Simulation summary

BaSn<sub>2</sub>VF<sub>8</sub> (P-1) by r2SCAN+U -> vibrational contribution to the entropy at 50 K 43 J/(mol K), vibrational contribution to the entropy at 100 K 122 J/(mol K), vibrational contribution to the entropy at 200 K 262 J/(mol K), vibrational contribution to the entropy at 298 K 364 J/(mol K), vibrational contribution to the entropy at 600 K 560 J/(mol K), vibrational contribution to the entropy at 1000 K 710 J/(mol K)
rock-salt YSe (Fm-3m) by GGA-PBEsol -> average linear CTE at room temperature 13.17 ppm/K, Grüneisen constant γ at room temperature 1.978, heat capacity C<sub>p</sub> at room temperature 49.64 J/(mol K), S at 298.15 K 75.22 J/(mol K)
NbCo<sub>2</sub>Si (Fm-3m) by PBEsol+DMFT -> Sommerfeld coefficient 26.724 mJ/(mol K²)
CaAg2In2 (P4/nmm) by r²SCAN -> energy above hull (E<sub>hull</sub>) 79 meV per atom, crystal binding energy relative to isolated atoms 2.80 eV per atom, density of states at the Fermi level 0.44 per eV per atom, bare Sommerfeld coefficient 5.20 mJ/(mol K²), ρ 6.70 g/cm³
Th<sub>6</sub>AsSe<sub>2</sub>S<sub>3</sub> (C2/m) by r²SCAN -> energy above hull (E<sub>hull</sub>) 2 meV per atom, crystal binding energy relative to isolated atoms 6.24 eV per atom, density of states at the Fermi level 0.58 per eV per atom, bare Sommerfeld coefficient 16.4 mJ/(mol K²), ρ 9.53 g/cm³, formation energy E<sub>f</sub> calculated with spin–orbit coupling (SOC) -1.855 eV per atom
Sc<sub>2</sub>Pd<sub>9</sub>Zn (P4/mmm) by r²SCAN -> energy above hull (E<sub>hull</sub>) 21 meV per atom, crystal binding energy relative to isolated atoms 4.55 eV per atom, density of states at the Fermi level 0.77 per eV per atom, bare Sommerfeld coefficient 21.7 mJ/(mol K²), ρ 10.06 g/cm³
Ti<sub>2</sub>NbPt<sub>3</sub> (Imma), (001) facet, 5.9 Å film by PBEsol+DMFT -> Sommerfeld coefficient 14.580 mJ/(mol K²)
Sr2Mg6Sn3 (P-62m) by r²SCAN -> energy above hull (E<sub>hull</sub>) 51 meV per atom, crystal binding energy relative to isolated atoms 2.53 eV per atom, density of states at the Fermi level 0.28 per eV per atom, bare Sommerfeld coefficient 7.3 mJ/(mol K²), ρ 3.63 g/cm³, formation energy E<sub>f</sub> calculated with spin–orbit coupling (SOC) -0.385 eV per atom
BaAu<sub>2</sub>InS<sub>4</sub> (I222) by r2SCAN+rVV10 -> energy above hull (E<sub>hull</sub>) 57 meV per atom, crystal binding energy relative to isolated atoms 3.98 eV per atom, density of states at the Fermi level 0.32 per eV per atom, bare Sommerfeld coefficient 6.00 mJ/(mol K²), ρ 6.67 g/cm³, formation energy E<sub>f</sub> calculated with spin–orbit coupling (SOC) -0.878 eV per atom
Zr3Rh5Si2 (P4/mbm) by r²SCAN -> energy above hull (E<sub>hull</sub>) 79 meV per atom, crystal binding energy relative to isolated atoms 6.32 eV per atom, density of states at the Fermi level 0.60 per eV per atom, bare Sommerfeld coefficient 14.2 mJ/(mol K²), ρ 8.81 g/cm³
Ca2Zn4SnGe3 (P-4m2) by r²SCAN -> energy above hull (E<sub>hull</sub>) 38 meV per atom, crystal binding energy relative to isolated atoms 2.85 eV per atom, density of states at the Fermi level 0.15 per eV per atom, bare Sommerfeld coefficient 3.6 mJ/(mol K²), ρ 5.59 g/cm³, formation energy E<sub>f</sub> calculated with spin–orbit coupling (SOC) -0.354 eV per atom
Ba<sub>3</sub>In<sub>2</sub>Sn<sub>3</sub> (Cmcm) by r²SCAN -> energy above hull (E<sub>hull</sub>) 43 meV per atom, crystal binding energy relative to isolated atoms 3.28 eV per atom, density of states at the Fermi level 0.23 per eV per atom, bare Sommerfeld coefficient 4.32 mJ/(mol K²), ρ 5.90 g/cm³, formation energy E<sub>f</sub> calculated with spin–orbit coupling (SOC) -0.699 eV per atom
FePd<sub>3</sub> (Pmmn) by r²SCAN -> energy above hull (E<sub>hull</sub>) 12 meV per atom, crystal binding energy relative to isolated atoms 4.39 eV per atom, density of states at the Fermi level 0.42 per eV per atom, bare Sommerfeld coefficient 3.96 mJ/(mol K²), ρ 10.83 g/cm³; vs observed: FePd3 (Pm-3m): Sommerfeld coefficient = 32.68 mJ/(mol K²) (atomically ordered alloy)
Mg2Ag3 (C2/m) by r²SCAN -> energy above hull (E<sub>hull</sub>) 22 meV per atom, crystal binding energy relative to isolated atoms 2.56 eV per atom, density of states at the Fermi level 0.26 per eV per atom, bare Sommerfeld coefficient 3.10 mJ/(mol K²), ρ 6.94 g/cm³
Hf<sub>4</sub>FeNiAs<sub>2</sub> (Pm) by PBEsol+DMFT -> Sommerfeld coefficient 14.904 mJ/(mol K²)
BaAuGa<sub>3</sub> (Cmcm) by r²SCAN -> energy above hull (E<sub>hull</sub>) 0.0 meV per atom, crystal binding energy relative to isolated atoms 3.39 eV per atom, density of states at the Fermi level 0.35 per eV per atom, bare Sommerfeld coefficient 4.10 mJ/(mol K²), ρ 8.05 g/cm³, formation energy E<sub>f</sub> calculated with spin–orbit coupling (SOC) -0.604 eV per atom
Cu<sub>7</sub>Au<sub>4</sub>Ge (P-1) by r²SCAN -> energy above hull (E<sub>hull</sub>) 91 meV per atom, crystal binding energy relative to isolated atoms 3.69 eV per atom, density of states at the Fermi level 0.31 per eV per atom, bare Sommerfeld coefficient 8.6 mJ/(mol K²), ρ 12.51 g/cm³, formation energy E<sub>f</sub> calculated with spin–orbit coupling (SOC) 0.042 eV per atom
LaMn2C2 (I4/mmm) by r²SCAN -> energy above hull (E<sub>hull</sub>) 62 meV per atom, crystal binding energy relative to isolated atoms 5.31 eV per atom, density of states at the Fermi level 0.47 per eV per atom, bare Sommerfeld coefficient 5.55 mJ/(mol K²), ρ 6.99 g/cm³
Co<sub>2</sub>Ag<sub>3</sub>Cu<sub>3</sub> (Amm2), +1.5% shear strain between [010] and [001] by PBEsol+DMFT -> Sommerfeld coefficient 112.88 mJ/(mol K²)
CrMnBeAl (F-43m) by r²SCAN -> energy above hull (E<sub>hull</sub>) 120 meV per atom, crystal binding energy relative to isolated atoms 3.67 eV per atom, density of states at the Fermi level 0.07 per eV per atom, bare Sommerfeld coefficient 0.64 mJ/(mol K²), ρ 4.95 g/cm³
Y<sub>2</sub>Rh<sub>5</sub>AlB<sub>2</sub> (P4/mbm) by r²SCAN -> energy above hull (E<sub>hull</sub>) 0.0 meV per atom, crystal binding energy relative to isolated atoms 6.06 eV per atom, density of states at the Fermi level 0.27 per eV per atom, bare Sommerfeld coefficient 6.5 mJ/(mol K²), ρ 8.72 g/cm³
GaCr4Se8 (F-43m) by r²SCAN -> energy above hull (E<sub>hull</sub>) 4 meV per atom, crystal binding energy relative to isolated atoms 3.63 eV per atom, density of states at the Fermi level 0.64 per eV per atom, bare Sommerfeld coefficient 19.8 mJ/(mol K²), ρ 5.35 g/cm³
MoBr<sub>3</sub> (P6<sub>3</sub>/mcm) by r2SCAN+U+rVV10 -> isochoric molar heat capacity at 50 K 42.0 J/(mol K), isochoric molar heat capacity at 100 K 72.0 J/(mol K), isochoric molar heat capacity at 200 K 90.8 J/(mol K), isochoric molar heat capacity at 298 K 95.6 J/(mol K), isochoric molar heat capacity at 600 K 98.8 J/(mol K), isochoric molar heat capacity at 1000 K 99.2 J/(mol K); vs observed: MoBr3 (phase not stated): heat capacity = 105.4 J/(mol K) (298 K)
ZrNb<sub>2</sub>C<sub>2</sub> (Immm) by PBEsol+DMFT -> Sommerfeld coefficient 3.800 mJ/(mol K²)